Simulation summary

D03-ordered triiron aluminide by HSE → total magnetic moment 8.49 μB per formula unit